Simulation summary

Calculations on CsNa2SrPd6B2 (P6/mmm) with r2SCAN yield a M_tot per f.u. of 0.00 Bohr magnetons.